Within r²SCAN, NbRuPd (Cmcm, no. 63) is found to have a n(Nb 4d) per atom summed over filled states of 4.0, a DOS-weighted average of E − EF over occupied Nb 4d states of -2.87 eV, a n(Ru 4d) per atom summed over filled states of 7.3, a DOS-weighted average of E − EF over occupied Ru 4d states of -2.65 eV, a n(Pd 4d) per atom summed over filled states of 9.2 and a DOS-weighted average of E − EF over occupied Pd 4d states of -3.04 eV. Within r²SCAN, YRuIn2 (Cmcm) is found to have a n(In 5p) per atom summed over filled states of 2.1 and a DOS-weighted average of E − EF over occupied In 5p states of -2.93 eV. C11H12N4S2 (P-1, no. 2) was studied in r2SCAN+rVV10, where its n(S 3p) per atom summed over filled states equals 4.1 and its centre of gravity of the occupied S 3p states with respect to the top of the valence band equals -2.38 eV. Sc2Hf2Co3 (R-3m, no. 166) was studied in r²SCAN, where its n(Sc 3d) per atom summed over filled states equals 1.9, its DOS-weighted average of E − EF over occupied Sc 3d states equals -2.03 eV, its n(Hf 5d) per atom summed over filled states equals 3.1, its DOS-weighted average of E − EF over occupied Hf 5d states equals -2.10 eV, its n(Co 3d) per atom summed over filled states equals 7.9 and its DOS-weighted average of E − EF over occupied Co 3d states equals -2.06 eV. Within r2SCAN+rVV10, KNa2GaI4 (P2/m, no. 10) is found to have a n(K 3p) per atom summed over filled states of 6.0, a centre of gravity of the occupied K 3p states with respect to the top of the valence band of -13.11 eV, a n(Ga 4s) per atom summed over filled states of 2.0, a centre of gravity of the occupied Ga 4s states with respect to the top of the valence band of -3.30 eV, a n(Ga 4p) per atom summed over filled states of 1.0 and a n(I 5p) per atom summed over filled states of 5.6. LiIn2SnBr5 (Cmc2_1, no. 36) was studied in r2SCAN+rVV10, where its n(In 5s) per atom summed over filled states equals 1.9, its centre of gravity of the occupied In 5s states with respect to the top of the valence band equals -2.56 eV, its n(In 5p) per atom summed over filled states equals 0.9, its n(Sn 5s) per atom summed over filled states equals 1.9, its centre of gravity of the occupied Sn 5s states with respect to the top of the valence band equals -5.55 eV and its n(Sn 5p) per atom summed over filled states equals 1.5. IrB3 (P6_3/mmc, no. 194) was studied in r²SCAN, where its n(Ir 5d) per atom summed over filled states equals 7.7, its DOS-weighted average of E − EF over occupied Ir 5d states equals -4.34 eV, its n(B 2p) per atom summed over filled states equals 2.4 and its DOS-weighted average of E − EF over occupied B 2p states equals -6.56 eV. CoGa2Br6Cl2 (C2/m, no. 12) was studied in r2SCAN+U+rVV10, where its n(Co 3d) per atom summed over filled states equals 7.3, its centre of gravity of the occupied Co 3d states with respect to the top of the valence band equals -3.41 eV, its n(Ga 4s) per atom summed over filled states equals 0.9, its centre of gravity of the occupied Ga 4s states with respect to the top of the valence band equals -7.44 eV, its n(Ga 4p) per atom summed over filled states equals 1.6 and its n(Br 4p) per atom summed over filled states equals 5.3. Within r²SCAN, La5Cu2Sn (I4/mcm, no. 140) is found to have a n(La 5d) per atom summed over filled states of 2.3, a DOS-weighted average of E − EF over occupied La 5d states of -1.44 eV, a n(La 4f) per atom summed over filled states of 0.1, a DOS-weighted average of E − EF over occupied La 4f states of -1.15 eV, a n(Cu 3d) per atom summed over filled states of 9.7 and a DOS-weighted average of E − EF over occupied Cu 3d states of -3.18 eV. Within r²SCAN, Ag2CuGeS4 (Pmn2_1, no. 31) is found to have a n(Ag 4d) per atom summed over filled states of 9.8, a DOS-weighted average of E − EF over occupied Ag 4d states of -3.41 eV, a n(Cu 3d) per atom summed over filled states of 9.6, a DOS-weighted average of E − EF over occupied Cu 3d states of -1.97 eV, a n(Ge 4s) per atom summed over filled states of 1.2 and a DOS-weighted average of E − EF over occupied Ge 4s states of -10.42 eV. Within r2SCAN+rVV10, KMgInCl4 (P2_1/m, no. 11) is found to have a n(K 3p) per atom summed over filled states of 6.0, a centre of gravity of the occupied K 3p states with respect to the top of the valence band of -12.33 eV, a n(In 5s) per atom summed over filled states of 2.0, a centre of gravity of the occupied In 5s states with respect to the top of the valence band of -1.67 eV, a n(In 5p) per atom summed over filled states of 0.7 and a n(Cl 3p) per atom summed over filled states of 5.7. UPd2Ge2 (I4/mmm, no. 139) was studied in r²SCAN, where its n(Ge 4s) per atom summed over filled states equals 1.3, its DOS-weighted average of E − EF over occupied Ge 4s states equals -9.18 eV, its n(Ge 4p) per atom summed over filled states equals 2.8 and its DOS-weighted average of E − EF over occupied Ge 4p states equals -3.36 eV. SrMgP3O2N5 (P2_1/c, no. 14) was studied in r²SCAN, where its n(P 3p) per atom summed over filled states equals 1.4, its centre of gravity of the occupied P 3p states with respect to the top of the valence band equals -6.78 eV, its n(O 2p) per atom summed over filled states equals 5.2, its centre of gravity of the occupied O 2p states with respect to the top of the valence band equals -4.13 eV, its n(N 2p) per atom summed over filled states equals 4.5 and its centre of gravity of the occupied N 2p states with respect to the top of the valence band equals -3.41 eV. Within r2SCAN+rVV10, Rb2HgTeSe (P2_1/m, no. 11) is found to have a n(Te 5p) per atom summed over filled states of 5.0, a centre of gravity of the occupied Te 5p states with respect to the top of the valence band of -1.68 eV, a n(Se 4p) per atom summed over filled states of 5.2 and a centre of gravity of the occupied Se 4p states with respect to the top of the valence band of -1.13 eV. Within r²SCAN, AgSO3 (P2_1/c, no. 14) is found to have a n(Ag 4d) per atom summed over filled states of 10, a centre of gravity of the occupied Ag 4d states with respect to the top of the valence band of -0.96 eV, a n(S 3p) per atom summed over filled states of 1.8, a centre of gravity of the occupied S 3p states with respect to the top of the valence band of -7.41 eV, a n(O 2p) per atom summed over filled states of 4.8 and a centre of gravity of the occupied O 2p states with respect to the top of the valence band of -3.97 eV. C16H17ClN2O3 (P-1) was studied in r2SCAN+rVV10, where its n(N 2p) per atom summed over filled states equals 3.6, its centre of gravity of the occupied N 2p states with respect to the top of the valence band equals -5.83 eV, its n(Cl 3p) per atom summed over filled states equals 5.0 and its centre of gravity of the occupied Cl 3p states with respect to the top of the valence band equals -4.36 eV. MnNbS5 (P2_1/m, no. 11) was studied in r2SCAN+rVV10, where its n(Mn 3d) per atom summed over filled states equals 5.3, its DOS-weighted average of E − EF over occupied Mn 3d states equals -3.69 eV, its n(Nb 4d) per atom summed over filled states equals 4.0, its n(S 3p) per atom summed over filled states equals 4.4 and its DOS-weighted average of E − EF over occupied S 3p states equals -4.00 eV. DyCdInCl6 (P-31c, no. 163) was studied in r2SCAN+rVV10, where its n(Cl 3p) per atom summed over filled states equals 5.5 and its centre of gravity of the occupied Cl 3p states with respect to the top of the valence band equals -2.79 eV. AcAmB12 (P4/mmm, no. 123) was studied in r²SCAN, where its n(Ac 6d) per atom summed over filled states equals 1.6, its DOS-weighted average of E − EF over occupied Ac 6d states equals -5.52 eV, its n(Ac 5f) per atom summed over filled states equals 0.5, its DOS-weighted average of E − EF over occupied Ac 5f states equals -4.56 eV, its n(Am 6d) per atom summed over filled states equals 1.4 and its DOS-weighted average of E − EF over occupied Am 6d states equals -5.54 eV. La4PtTeSe2 (P2/m, no. 10) was studied in r2SCAN+rVV10, where its n(Te 5s) per atom summed over filled states equals 1.5, its DOS-weighted average of E − EF over occupied Te 5s states equals -11.96 eV, its n(Te 5p) per atom summed over filled states equals 4.3, its DOS-weighted average of E − EF over occupied Te 5p states equals -3.69 eV, its n(Se 4p) per atom summed over filled states equals 4.5 and its DOS-weighted average of E − EF over occupied Se 4p states equals -4.09 eV. MgNi2In4 (R-3m, no. 166) was studied in r²SCAN, where its n(Ni 3d) per atom summed over filled states equals 9.0, its DOS-weighted average of E − EF over occupied Ni 3d states equals -1.72 eV, its n(In 5s) per atom summed over filled states equals 1.2, its DOS-weighted average of E − EF over occupied In 5s states equals -5.53 eV, its n(In 5p) per atom summed over filled states equals 2.2 and its DOS-weighted average of E − EF over occupied In 5p states equals -3.02 eV. Within r2SCAN+rVV10, NH4SmHP3O10 (P-1) is found to have a n(N 2p) per atom summed over filled states of 4.2, a centre of gravity of the occupied N 2p states with respect to the top of the valence band of -6.62 eV, a n(H 1s) per atom summed over filled states of 0.4, a centre of gravity of the occupied H 1s states with respect to the top of the valence band of -6.76 eV, a n(Sm 5d) per atom summed over filled states of 1.1 and a centre of gravity of the occupied Sm 5d states with respect to the top of the valence band of -3.36 eV. Within r²SCAN, Zr4ZnGa (I422, no. 97) is found to have a n(Zr 4d) per atom summed over filled states of 3.1, a DOS-weighted average of E − EF over occupied Zr 4d states of -1.19 eV, a n(Zn 3d) per atom summed over filled states of 9.9, a DOS-weighted average of E − EF over occupied Zn 3d states of -7.27 eV, a n(Ga 4s) per atom summed over filled states of 1.2 and a DOS-weighted average of E − EF over occupied Ga 4s states of -6.73 eV. In4Sn5 (C2/m, no. 12) was studied in r²SCAN, where its n(Sn 5p) per atom summed over filled states equals 2.4 and its DOS-weighted average of E − EF over occupied Sn 5p states equals -2.98 eV.